Calculated properties

PBEsol predicts that TaCo3Ga2 in #164 has a maximum local magnetic moment of 0.75 μ_B, a spontaneous magnetization of 0.31 T, an absolute value of the spin polarization at E_F of 56 % and a ferromagnetic stabilization energy relative to the lowest competing magnetic order of 11 meV per magnetic atom.

r²SCAN gives LaCo2Ga in #51 a Ga quadrupolar coupling magnitude of 11.5 MHz and a highest nuclear quadrupole resonance frequency of gallium of 6.03 MHz.

r2SCAN with the gap of HSE06, with independent particles predicts that Cu2MoO5 in C2/m has a k_film(532 nm) of 0.00 and a film RI at 532 nm of 2.28.

perturbation theory (r2SCAN) predicts that Cd3SeS2 in #36 (temperature: 600, bands: hse06, carriers: electrons, doping: 19) has an ε_∞ used in AMSET of 5.7.

r2SCAN+U gives La3TiO6 in Cmc21 a calculated Kane energy at the minimum direct band gap of 0.01 eV, a calculated absorption onset relative to the band gap of 0.14 eV, a Δn(589 nm) of 0.096 and an optical constant n at 589 nm of 2.10.

r2SCAN+U gives a (2 -1 1)-oriented Gd3CuO6 surface in #2 a surface energy of 0.90 J/m^2.

r2SCAN with spin–orbit coupling predicts that silver nitrite (AgNO2) in #44 (remark: The undoped crystal's own electrons and holes change the coefficient by 10 μV/K or more up to 10¹⁸ per cm³ at 900 K, and the second set's often at heavier doping and lower temperature too. Those values hang on the gap, and on giving electrons and holes the same relaxation time. r2SCAN usually makes a gap too narrow. HSE06 gives these bands a gap of 2.65 eV) has a Seebeck coefficient S of the undoped material at 900 K of 100 μV K⁻¹.

r2SCAN+rVV10 predicts that monolayer SnS on graphite has an unrelaxed interfacial cleavage energy of 0.293 J/m^2, an interlayer distance of 3.46 Å, a WF of the contact of 4.53 eV and an E_vac(with sheet) − E_vac(without sheet) of 0.259 eV.

r2SCAN+rVV10 with HSE06 band edges predicts that Cu_{i} in palladium selenite (PdSeO3) in #12 (in equilibrium with the phases into which the crystal would decompose) (remark: further charges may be stable) has an E_f(q = +1, E_F = E_VBM) of 0.72 eV.

r²SCAN gives L12 PdAu3 in Pm-3m a density of states at the Fermi energy of 0.32 per eV per atom.

r²SCAN predicts that NaZrVO5 in #15 has a Zr quadrupolar coupling magnitude of 83.7 MHz, a highest nuclear quadrupole resonance frequency of zirconium of 25.0 MHz, a V-site V_zz of -1.43 ×10²¹ V/m², an EFG asymmetry parameter η at the V site of 0.97, a V quadrupolar coupling magnitude of 1.80 MHz and a highest nuclear quadrupole resonance frequency of vanadium of 0.346 MHz.

r2SCAN+rVV10 with HSE06 band edges gives Se_{I} in rhombohedral antimony triiodide in #148 (remark: further charges may be stable) a (-/2+) level relative to the valence band maximum of 0.19 eV and a (-/2+) level's depth below the conduction band minimum of 2.42 eV.